HISS run on Ni₂TaAl₃ [Cmmm] finished: lowest zone-centre optic mode frequency (negative when imaginary) = 112.2 cm-1
r2SCAN+rVV10 run on Tl₄PaS₄ [C2/m] finished: formation energy from the elements = -0.97 eV atom⁻¹
r2SCAN+U run on AgNi₂O₄ [R3̄m] finished: volume per atom = 10.8 Å³/atom
DFT-r2SCAN run on Y2Pt4P3 [I-4m2] finished: Pt–P nearest-neighbor distance = 2.29 Å, Y–P nearest-neighbor distance = 3.07 Å
r2SCAN+rVV10 run on fcc Pt (100) grown on cubic In₂O₃ (100) finished: shortest film–substrate distance = 1.97 Å
DFT-PBEsol run on TiMnRhSn [F4̄3m] finished: lowest zone-centre optic mode frequency (negative when imaginary) = 211.9 cm-1
r2SCAN+U run on hexagonal TlNiF₃ [P6₃/mmc] finished: percent change in lattice parameter a per 1% change in volume = 0.36, % change in c per 1% change in cell volume = 0.28
r2SCAN + SOC run on CuGaTeS [Cc], holes (remark: The undoped crystal's own electrons and holes change the coefficient by 10 μV/K or more up to 10¹⁸ per cm³ at 900 K, and the second set's often at heavier doping and lower temperature too. Those values hang on the gap, and on giving electrons and holes the same relaxation time. r2SCAN usually makes a gap too narrow. HSE06 gives these bands a gap of 1.55 eV) finished: Seebeck coefficient α for a doping density of 1e+18/cm³ at 600 K = 575 μV/K, Seebeck coefficient α for a doping density of 1e+19/cm³ at 600 K = 382 μV/K, Seebeck coefficient α for a doping density of 1e+20/cm³ at 600 K = 216 μV/K, Seebeck coefficient α for a doping density of 1e+21/cm³ at 600 K = 113 μV/K
r2SCAN+rVV10 run on TiMnIrPd [P4₂/mmc] finished: density of states N(E) averaged over approximately EF ± 0.2 eV = 0.477 states/eV per atom, spin polarization ratio near the Fermi energy = -75.95 %, largest single-site spin moment (m_max) = 3.909 Bohr magnetons
DFT-r2SCAN run on NbFe₄Sn [F4̄3m] finished: imaginary dielectric function ε2 (interband only) at 0.5 eV = 45, imaginary dielectric function ε2 (interband only) at 0.75 eV = 46, imaginary dielectric function ε2 (interband only) at 1 eV = 65, imaginary dielectric function ε2 (interband only) at 1.25 eV = 46, imaginary dielectric function ε2 (interband only) at 1.5 eV = 40, imaginary dielectric function ε2 (interband only) at 2 eV = 29
r2SCAN+rVV10 run on K2Th2S5 [Cmce] finished: hole effective mass along the b axis = 0.72 m₀, m*h,∥c = 0.73 m₀
DFT-r2SCAN run on Y₁₁Ag₄In₉ [Cmmm] finished: electric field gradient Vzz at Ag = 2.67 ×10²¹ V/m², ηQ(Ag) = 0.78
r2SCAN with HSE06 band edges run on γ-TaON, silicon incorporated on the nitrogen sublattice, site 4i at 0.05 0 0.86 (remark: further charges may be stable) finished: (3+/+) defect level above the top of the valence band = 2.88 eV, (3+/+) defect level below the bottom of the conduction band = 0.49 eV, (+/−) defect level above the top of the valence band = 2.92 eV, (+/−) defect level below the bottom of the conduction band = 0.46 eV
r2SCAN with HSE06 band edges run on SrAg₂SiS₄ [I222], lanthanum incorporated on the strontium sublattice (remark: further charges may be stable) finished: no. of unpaired electrons for defect charge +1 = 0.00, no. of unpaired electrons for defect charge 0 = 1
DFT-PBEsol run on Cs₂MgH₄ [I4/mmm] (remark: without LO-TO splitting) finished: ω_max(Γ) = 1028 cm-1
DFT-r2SCAN run on alpha-SbO₂ finished: electron m* (∥ a) = 0.52 m₀, b-axis electron effective mass = 0.76 m₀, c-axis electron effective mass = 2.3 m₀
DFT-r2SCAN run on CoRhAs2 [P21/m] finished: modulus of elasticity in shear = 78.2 GPa, E = 202 GPa, Poisson ratio = 0.29, D_calc = 8.93 g/cc, bulk modulus B = 162 GPa, universal anisotropy index (5G_V/GR + KV/KR − 6) = 0.17
DFT-r2SCAN run on ZnBe2N2 [R-3m], neutral N vacancy, N-rich finished: E_f = 2.24 eV
r2SCAN+rVV10 run on Ba(OH)Br·2H2O [P4/nmm] finished: Ba 5p electron count per atom (filled states) = 6.0, band center ε_5p − E_VBM of occupied Ba states = -10.35 eV, O 2p electron count per atom (filled states) = 5.1, band center ε_2p − E_VBM of occupied O states = -2.67 eV, H 1s electron count per atom (filled states) = 0.4, band center ε_1s − E_VBM of occupied H states = -5.99 eV
r2SCAN+rVV10 run on Sr₃In₂Cl₈ [C2/m] finished: formation energy relative to the convex hull = 112 meV/atom, cohesive energy per atom = 3.89 eV atom⁻¹, D_calc = 2.84 g/cc
DFT-r2SCAN run on Yb₂Zn(SO₄)₂(TeO₃)₂ [P1̄] finished: magnetic moment on the ytterbium atom = 0.94 Bohr magnetons
DFT-HSE06 run on Cu₆Zn₃As₄S₁₂ [R3], missing arsenic atom, site 9b at 0.16 0.12 1.0 (remark: further charges may be stable) finished: (+/−) defect level below the bottom of the conduction band = 1.05 eV, (2−/3−) defect level above the top of the valence band = 1.60 eV, (2−/3−) defect level below the bottom of the conduction band = 0.03 eV
DFT-r2SCAN run on (101̄) Ga₄NbO₈ surface [C2/m], O termination above Ga, O and Ga, from the bulk band edges finished: valence band maximum below the vacuum level = 4.30 eV
a dielectric-dependent hybrid + SOC run on PbHf₀.₅Ti₀.₅O₃/BaSnO₃ interface, (001) orientation, at the in-plane lattice constant of NdScO₃ finished: valence-band offset (PbHf₀.₅Ti₀.₅O₃ minus BaSnO₃) = 1.476 eV, computed band gap Eg of PbHf₀.₅Ti₀.₅O₃ = 3.284 eV, computed band gap Eg of BaSnO₃ = 3.632 eV